DFT results

At the PET-MAD-S 1.6 (machine-learned potential) level, HfPtS4 (#109) shows a volume of the conventional unit cell of 491.2 Å³, a number of formula units Z of 4 and a volume per atom of 20.47 Å³. At the DFT-r2SCAN level, dicalcium cuprate (#71) shows a unit cell volume of 149.9 Å³ and a number of formula units Z of 2. According to DFT-r2SCAN, hcp elemental cadmium (#194) has a unit-cell volume of 44.03 Å³ and a number of atoms in the cell of 2. According to DFT-PBE, filled skutterudite LaOs4Sb12 has a volume of the unit cell (34 atoms) of 837.7 Å³. At the DFT-r2SCAN level, Nb2Mo4Al3C3 (#15) shows a volume of the conventional unit cell (Z = 4) of 654.2 Å³. According to DFT-PBEsol, Mg4OTe3 (#160) has a volume of the conventional unit cell (hexagonal axes, 24 atoms) of 660.4 Å³ and a volume per atom of 27.52 Å³. At the DFT-r2SCAN level, Sc2Fe2Ga2C (#12) shows a cell volume V (14 atoms) of 209.0 Å³ and a volume per atom of 14.93 Å³. According to PET-OMat-S (machine-learned potential), magnesium indium selenide (#111) has a unit cell volume of 207.1 Å³ and a number of atoms in the cell of 7. According to DFT-r2SCAN, LuMoO4(OH) (P-1) has a cell volume of 189.4 Å³ and a number of formula units Z of 2. At the DFT-r2SCAN level, MnSnAs2 (#122) shows a volume of the conventional unit cell (16 atoms) of 421.8 Å³ and a volume per atom of 26.36 Å³. At the DFT-r2SCAN level, Ba3Pt4Bi4 (#12) shows a cell volume (22 atoms) of 648.3 Å³. At the DFT-PBEsol level, ordered Sc3Ga0.5Al0.5 (#38) shows a unit cell volume (16 atoms) of 329.9 Å³ and a volume per atom of 20.62 Å³. According to DFT-HSE06, CoOsO4 (C2/m) has a cell volume V of 252.7 Å³, a number of formula units Z of 4 and a volume per atom of 10.53 Å³. According to DFT-r2SCAN, La3Ni2N6 (#139) has a cell volume of 293.0 Å³ and a number of formula units Z of 2. At the DFT-r2SCAN level, CaIrSn2 (Cmcm) shows a volume of the conventional unit cell of 356.0 Å³ and a number of formula units Z of 4. According to DFT-r2SCAN, Y2Co2SnC (#71) has a volume of the unit cell (Z = 2) of 217.3 Å³ and a volume per atom of 18.11 Å³. At the WC level, NaTlBa2Br6 (#146) shows a volume of the conventional unit cell (hexagonal axes, Z = 3) of 1162 Å³. According to r2SCAN+U, CdCo15(CO3)16 (R-3) has a conventional cell volume (hexagonal axes, 240 atoms) of 2280 Å³ and a volume per atom of 9.500 Å³. At the DFT-r2SCAN level, Bi2OCl3F (#2) shows a volume of the conventional unit cell (Z = 2) of 313.2 Å³. At the DFT-PBE level, In3PAs2 (I-4m2) shows a unit cell volume of 340.1 Å³ and a number of atoms in the cell of 12. According to r2SCAN+rVV10, C22H20Mn2N4O12P2 (#2) has a conventional cell volume of 636.1 Å³ and a number of atoms in the cell of 62. At the SCAN level, K3NaSn3Se8 (#125) shows a volume of the conventional unit cell (30 atoms) of 920.7 Å³ and a volume per atom of 30.69 Å³. At the MACE-MPA-0+D3(BJ) (machine-learned potential) level, Zn2GaAlIn2O8 (C2/m) shows a volume of the unit cell (28 atoms) of 323.2 Å³ and a volume per atom of 11.54 Å³. At the r2SCAN+rVV10 level, Tl3Nb2Se4 (#160) shows a unit cell volume (hexagonal axes) of 652.0 Å³ and a number of formula units Z of 3.